Simulation summary

Q: What does MACE-MPA-0 (machine-learned potential) give for NbRu3 intermetallic [No. 194]?
A: The volume is 15.0 Å³ per atom.